Calculations on Sn2Ge3SSe4 in R3m with MACE-MPA-0 (machine-learned potential) yield a volume of the unit cell (hexagonal axes) of 743.0 Å³ and a number of atoms in the cell of 30.

With DFT (PBEsol), we obtain for CsZnTlCl4 in I4mm a volume of the unit cell (14 atoms) of 402.0 Å³ and a volume per atom of 28.71 Å³.

With r2SCAN meta-GGA, we obtain for monoclinic lanthanum silicide LaSi5 in #12 a volume of the unit cell of 503.5 Å³, a number of atoms in the cell of 24 and a volume per atom of 20.98 Å³.

With r2SCAN meta-GGA, we obtain for trigonal intermetallic Ni2Ga2Sn in #164 a volume of the unit cell (Z = 1) of 75.86 Å³.

With r2SCAN+rVV10, we obtain for Cu2ZnSiTe2Se2 in Fmm2 a volume of the unit cell of 752.0 Å³ and a number of atoms in the cell of 32.

Calculations on rhombohedral ZnAlInTiO6 in #146 with DFT-LDA yield a volume of the unit cell (hexagonal axes, Z = 3) of 306.3 Å³ and a volume per atom of 10.21 Å³.

Calculations on cubic Zr4C3O in #221 with DFT (PBEsol) yield a volume of the unit cell of 99.61 Å³, a number of formula units Z of 1 and a volume per atom of 12.45 Å³.

With r2SCAN meta-GGA, we obtain for orthorhombic lanthanum silver carbide La2AgC in #63 a volume of the unit cell (Z = 4) of 386.2 Å³ and a volume per atom of 24.14 Å³.

With r2SCAN meta-GGA, we obtain for MnAu2Ga in Fm-3m a volume of the unit cell (16 atoms) of 262.7 Å³.

Calculations on monoclinic Si2GeC in #8 with DFT (PBEsol) yield a volume of the unit cell (Z = 4) of 240.8 Å³.

With r2SCAN meta-GGA, we obtain for CaMg2N2 in P-3m1 a volume of the unit cell of 65.15 Å³, a number of atoms in the cell of 5 and a volume per atom of 13.03 Å³.

With r2SCAN meta-GGA, we obtain for monoclinic Be2Ge2As3P in #5 a volume of the unit cell of 306.6 Å³, a number of formula units Z of 2 and a volume per atom of 19.16 Å³.

Calculations on orthorhombic barium palladium germanide Ba2Pd2Ge in #43 with r2SCAN meta-GGA yield a volume of the unit cell (40 atoms) of 1051 Å³.

With MS0, we obtain for Sc3ZnO in Pm-3m a volume of the unit cell (5 atoms) of 83.40 Å³.

With r2SCAN meta-GGA, we obtain for FeSn2 in Fddd a volume of the unit cell of 945.1 Å³ and a number of formula units Z of 16.

Calculations on orthorhombic intermetallic BaSr2Ag4 in #71 with r2SCAN meta-GGA yield a volume of the unit cell of 432.6 Å³ and a number of atoms in the cell of 14.

With SevenNet-0 (machine-learned potential), we obtain for monoclinic intermetallic Ti7Fe5Co in #8 a volume of the unit cell of 350.0 Å³, a number of formula units Z of 2 and a volume per atom of 13.46 Å³.

Calculations on RbCuCoO2 in Pbcn with r2SCAN+U yield a volume of the unit cell (20 atoms) of 353.2 Å³.

With r2SCAN meta-GGA, we obtain for monoclinic cadmium hafnium zirconium nitride Cd2HfZrN4 in #10 a volume of the unit cell of 102.2 Å³ and a number of formula units Z of 1.

With DFT-LDA, we obtain for 1T-PtSe2 in #164 a volume of the unit cell (3 atoms) of 57.48 Å³.

Calculations on monoclinic silver magnesium cadmium telluride Ag2Mg2CdTe4 in #12 with r2SCAN+rVV10 yield a volume of the unit cell of 978.1 Å³, a number of atoms in the cell of 36 and a volume per atom of 27.17 Å³.

With r2SCAN meta-GGA, we obtain for cubic LiBC in #216 a volume of the unit cell of 75.24 Å³ and a number of atoms in the cell of 12.

Calculations on SnSi4C2Ge3 in Imm2 with r2SCAN+D3(BJ) yield a volume of the unit cell of 341.6 Å³ and a number of formula units Z of 2.

Calculations on orthorhombic Zn2SiO4 in #65 with DFT (PBEsol) yield a volume of the unit cell of 134.6 Å³, a number of atoms in the cell of 14 and a volume per atom of 9.615 Å³.